Computed values

r2SCAN+rVV10 gives Sn$_{3}$CdO$_{4}$ [No. 25] a lowest Γ-point phonon frequency excluding acoustic modes (imaginary reported as negative) of 75.25 cm^-1.

hybrid DFT (HSE06) gives distrontium copper trioxide [No. 71] (ε$_{biax}$ = +2.4% in the (001) plane) a lowest Γ-point phonon frequency excluding acoustic modes (imaginary reported as negative) of 112.6 cm^-1.

DFT-PBEsol predicts that Ca2GeSi [Amm2] has a lowest Γ-point phonon frequency excluding acoustic modes (imaginary reported as negative) of 118.7 cm^-1, an e-ph coupling constant of 0.274 and an electronic MFP λ$_{e}$ (T = 300 K) of 8.096 nm.

DFT (r2SCAN) gives PtCd5 [Cmmm] a lowest Γ-point phonon frequency excluding acoustic modes (imaginary reported as negative) of 65.05 cm^-1.

HSE12s gives ZrY$_{2}$N$_{3}$ [No. 164] (under 4 GPa) a lowest Γ-point phonon frequency excluding acoustic modes (imaginary reported as negative) of 141.7 cm^-1.

DFT (r2SCAN) gives Ga4PAsSb2 [Pmm2] (-1.5% uniaxial strain along [010]) a lowest Γ-point phonon frequency excluding acoustic modes (imaginary reported as negative) of 57.48 cm^-1.

DFT-PBEsol predicts that Sn$_{2}$AlCuO$_{6}$ [No. 146] (under 8 GPa) has a lowest Γ-point phonon frequency excluding acoustic modes (imaginary reported as negative) of 95.15 cm^-1.

rev-vdW-DF2 gives AuTlSe [No. 129] a lowest Γ-point phonon frequency excluding acoustic modes (imaginary reported as negative) of -50.54 cm^-1.

MACE-MPA-0 (machine-learned potential) predicts that Rb₃MoO₃F₃ [R3] has a lowest Γ-point phonon frequency excluding acoustic modes (imaginary reported as negative) of 55.15 cm^-1.

hybrid DFT (HSE06) predicts that BaNiO₂ [Cmcm] (applied [001]–[010] shear of +1.2%) has a lowest Γ-point phonon frequency excluding acoustic modes (imaginary reported as negative) of -25.34 cm^-1.

PET-OMAD-S (machine-learned potential) gives Al$_{4}$Pd$_{2}$YBa [No. 38] a lowest Γ-point phonon frequency excluding acoustic modes (imaginary reported as negative) of 76.50 cm^-1.

DFT-PBEsol predicts that Li3AsSe3S [Cm] (on the lattice of Li3SbSe3S) has a lowest Γ-point phonon frequency excluding acoustic modes (imaginary reported as negative) of 53.65 cm^-1.

HSE06+D3(BJ) predicts that C5H3At2N [Fmm2] has a lowest Γ-point phonon frequency excluding acoustic modes (imaginary reported as negative) of 27.95 cm^-1.

r2SCAN+D3(BJ) predicts that 3R-niobium(IV) selenide (ε$_{biax}$ = -1% in the (0001) plane) has a lowest Γ-point phonon frequency excluding acoustic modes (imaginary reported as negative) of 136.3 cm^-1.

DFT-PBEsol predicts that Al$_{2}$Pt$_{5}$Y [No. 139] has a lowest Γ-point phonon frequency excluding acoustic modes (imaginary reported as negative) of 75.60 cm^-1.

DFT-PBEsol predicts that BiSr$_{2}$Cs$_{2}$As [No. 99] has a lowest Γ-point phonon frequency excluding acoustic modes (imaginary reported as negative) of 23.88 cm^-1.

rev-vdW-DF2 gives lithium aluminum diselenide [No. 115] a lowest Γ-point phonon frequency excluding acoustic modes (imaginary reported as negative) of 123.6 cm^-1.

DFT-PBEsol predicts that Ni$_{2}$CoFe [No. 123] has a lowest Γ-point phonon frequency excluding acoustic modes (imaginary reported as negative) of 202.3 cm^-1.

MACE-MPA-0 (machine-learned potential) gives MgAgZn [Imma] a lowest Γ-point phonon frequency excluding acoustic modes (imaginary reported as negative) of 36.95 cm^-1.

DFT-PBEsol predicts that MgSe$_{2}$ [No. 58] has a lowest Γ-point phonon frequency excluding acoustic modes (imaginary reported as negative) of 42.08 cm^-1, an orientation-averaged phonon thermal conductivity at 300 K of 4.855 W/m·K and an average lattice thermal conductivity of the isotopically pure crystal at 300 K of 5.009 W/m·K.

MACE-MPA-0 (machine-learned potential) gives Mg8Ga [I4/mmm] a lowest Γ-point phonon frequency excluding acoustic modes (imaginary reported as negative) of 89.25 cm^-1.

MACE-MPA-0 (machine-learned potential) predicts that In2AlAs2Sb [P3m1] (on the lattice of In2AlP2Sb) has a lowest Γ-point phonon frequency excluding acoustic modes (imaginary reported as negative) of 31.95 cm^-1.

DFT (r2SCAN) gives diiron carbide [No. 140] a lowest Γ-point phonon frequency excluding acoustic modes (imaginary reported as negative) of 154.2 cm^-1.

HISS predicts that Zr$_{4}$Si$_{2}$CN [No. 164] has a lowest Γ-point phonon frequency excluding acoustic modes (imaginary reported as negative) of 91.10 cm^-1.